First-principles data

MACE-MPA-0 (machine-learned potential) gives orthorhombic Zr4RhCu (Cmmm) a cell volume V (Z = 2) of 232.6 Å³ and a volume per atom of 19.38 Å³.
MACE-MPA-0 (machine-learned potential) predicts that InMnO3 (P63/mmc) has a cell volume V (10 atoms) of 122.1 Å³.
CAM-B3LYP gives rhombohedral CdHgZn5S7 (R3m) a cell volume V (hexagonal axes) of 907.7 Å³ and a number of formula units Z of 3.
DFT-HSE06 predicts that LaNi2SbC (Cmcm) has a cell volume V (Z = 4) of 335.2 Å³.
vdW-DF3-opt2 gives orthorhombic AgCd2GaSe2S2 (Fmm2) a cell volume V (Z = 4) of 796.9 Å³.
DFT-r2SCAN predicts that Ta5Mn4Ru (P4/mmm) has a cell volume V (Z = 1) of 144.3 Å³.
vdW-DF2 predicts that Ir3Pd5 (P4/mmm) has a cell volume V (8 atoms) of 131.7 Å³.
r²SCAN+rVV10 gives rhombohedral Ag3Au3Nb2Te8 (R3m) a cell volume V (hexagonal axes) of 1485 Å³ and a number of atoms in the cell of 48.
r²SCAN0 gives Ba2YInSe5 (Cmc21) a cell volume V (36 atoms) of 1089 Å³ and a volume per atom of 30.24 Å³.
DFT-HSE06 gives rhombohedral Rb3Sc2AlSb3H3 (R3) a cell volume V (hexagonal axes, 36 atoms) of 1086 Å³.
DFT-r2SCAN predicts that monoclinic YRuO4 (P2_1/c) has a cell volume V of 287.0 Å³, a number of atoms in the cell of 24 and a volume per atom of 11.96 Å³.
DFT-r2SCAN gives W3Mo13 (Amm2) a cell volume V of 501.8 Å³ and a number of formula units Z of 2.
r²SCAN+D3(BJ) gives monoclinic PdCo2Ta4Se12 (C2/m) a cell volume V of 807.3 Å³, a number of formula units Z of 2 and a volume per atom of 21.24 Å³.
r²SCAN+U gives monoclinic Cu3WO5 (C2/m) a cell volume V (Z = 4) of 493.2 Å³.
PET-OMAD-S (machine-learned potential) gives monoclinic Ta4Pt4SiGe3 (Pm) a cell volume V of 186.6 Å³ and a number of atoms in the cell of 12.
WC predicts that O3-NaScO2 has a cell volume V (hexagonal axes) of 139.3 Å³ and a number of formula units Z of 3.